crystal; symmetry; functional; remark; total magnetic moment per formula unit [μB]
KCuMnSe2; Cccm; DFT (r2SCAN); -; 0.00
Nb5CrMn4; P4/mmm; DFT (r2SCAN); -; 0.72
Pd5Te3; R3; r2SCAN+rVV10; -; 0.00
Sc9Al3O2; P-3m1; DFT-PBEsol; -; 0.00
CsTaWO6; R3m; DFT (r2SCAN); -; 0.00
RbPN2; Cmce; DFT (r2SCAN); -; 0.00
MgZn2O3; P-3m1; hybrid DFT (HSE06); -; 0.00
SmPtSi; I41md; TASK; other calculations of this phase find no net moment; 5.64
LaOsAl2; Cmcm; DFT-PBEsol; -; 0.00
GdC; Fm-3m; PW91; another spin order may be lower; 7.24
MnSc2VO6; R3; DFT (r2SCAN); the magnetic order is undecided; 0.00
GdFe2B2; I4/mmm; HISS; -; 9.74
RbTl2Br4; P2/m; r2SCAN+rVV10; -; 0.00
MnTe2; Pnnm; DFT (r2SCAN); -; 0.00
ZnGeO3; Pca21; DFT (r2SCAN); -; 0.00
FeCo2NiB2; Cm; DFT-PBE; "doubtful; another spin order may be lower"; 4.51